[r2SCAN+rVV10] Bi2TaO5 (P-1): unit-cell volume = 961.9 Å³, number of atoms in the cell = 64, volume per atom = 15.03 Å³